Computed values

PBE predicts that Pb2HgSeTe2 [I4mm] has a unit cell volume (Z = 2) of 383.9 Å³ and a volume per atom of 32.00 Å³. r²SCAN+rVV10 predicts that CdIn4As4S [R3m] has a unit cell volume (hexagonal axes, 30 atoms) of 827.4 Å³. r2SCAN gives FePt2Ag [C2/m] a unit cell volume (8 atoms) of 121.1 Å³. PBE0 gives Be3Mn4Si3O12S [P-43n] a unit cell volume of 567.6 Å³ and a number of atoms in the cell of 46. r2SCAN gives Ba2SrTe3 [Immm] a cell volume V of 503.4 Å³ and a number of formula units Z of 2. LDA gives Mo7Ru [Im-3m] a unit cell volume (Z = 2) of 237.9 Å³ and a volume per atom of 14.87 Å³. r²SCAN+D4 gives LiOH·2H2O [P4mm] a cell volume (Z = 1) of 74.34 Å³. r2SCAN predicts that In2Se3 [Cm] has a volume of the unit cell of 688.4 Å³ and a number of formula units Z of 4. r2SCAN predicts that CdSc4InO8 [F-43m] has a cell volume V of 738.6 Å³, a number of formula units Z of 4 and a volume per atom of 13.19 Å³. PBE predicts that GaSb2 [Pa-3] has a cell volume (Z = 4) of 325.5 Å³. PBEsol predicts that YRu2AlSi [I4mm] has a unit cell volume of 170.1 Å³ and a number of formula units Z of 2. PBEsol gives LaScAl2O6 [Imm2] a unit cell volume of 204.2 Å³ and a number of atoms in the cell of 20. r2SCAN gives Ni9InAl2 [P4/mmm] a conventional cell volume (12 atoms) of 138.4 Å³. r2SCAN predicts that Ti2Nb3Cd5 [Amm2] has a unit cell volume of 388.2 Å³ and a number of formula units Z of 2. r²SCAN+rVV10 gives BaCaBe4As4 [P-3m1] a cell volume V of 189.3 Å³ and a number of formula units Z of 1. r²SCAN+rVV10 predicts that ordered MoS0.5Se1.5 [Pmn21] has a cell volume of 247.2 Å³ and a number of atoms in the cell of 12. r2SCAN gives K2Mg3SnP4 [C222] a unit-cell volume (Z = 2) of 516.1 Å³. MACE-MPA-0 (machine-learned potential) predicts that TiVSi4 [Amm2] has a unit-cell volume (12 atoms) of 161.9 Å³. PBEsol gives Sc6InAlN8 [P-42m] a conventional cell volume of 221.9 Å³, a number of formula units Z of 1 and a volume per atom of 13.87 Å³. r²SCAN+D3(BJ) predicts that HfSeTe [P21/m] has a unit cell volume of 170.8 Å³, a number of formula units Z of 2 and a volume per atom of 28.46 Å³. CHGNet 0.3.0 (machine-learned potential) predicts that V2O5 [I4/mmm] has a unit cell volume (Z = 2) of 222.9 Å³ and a volume per atom of 15.92 Å³. SCAN+rVV10 predicts that K2SiGeH6 [Pm] has a unit cell volume (10 atoms) of 157.0 Å³ and a volume per atom of 15.70 Å³. MACE-MPA-0 (machine-learned potential) predicts that SrScHfPt2 [I-4m2] has a unit cell volume (Z = 2) of 240.2 Å³. r²SCAN+rVV10 predicts that ZnSeF6 [P-1] has a conventional cell volume (Z = 8) of 892.8 Å³ and a volume per atom of 13.95 Å³. MACE-MPA-0 (machine-learned potential) gives Fe3PtNi8 [C2/m] a conventional cell volume of 279.6 Å³, a number of formula units Z of 2 and a volume per atom of 11.65 Å³. PET-OMAD-S (machine-learned potential) gives MgZnO2 [P4/mmm] a unit-cell volume of 38.20 Å³ and a number of formula units Z of 1. r2SCAN gives Sr2AuAl [P21/m] a unit cell volume (Z = 2) of 253.3 Å³. PBEsol gives delta-TaN [Fm-3m] a volume of the unit cell of 83.74 Å³ and a number of atoms in the cell of 8. PET-OMat-S (machine-learned potential) predicts that ZrTi3Si4 [Pmm2] has a unit cell volume of 125.9 Å³ and a number of atoms in the cell of 8. r2SCAN gives PrPdIn5 [P4/mmm] a volume of the unit cell (7 atoms) of 170.0 Å³ and a volume per atom of 24.28 Å³. r2SCAN predicts that GdNiGa4 [Cmcm] has a cell volume V of 407.5 Å³, a number of atoms in the cell of 24 and a volume per atom of 16.98 Å³. EAM (force field) predicts that TiCo8 [I4/mmm] has a conventional cell volume of 212.7 Å³ and a number of atoms in the cell of 18.